compound	space group	theory	volume of the unit cell (2 atoms) [Å³]
β-brass (CuZn)	Pm-3m	DFT-PBE	26.17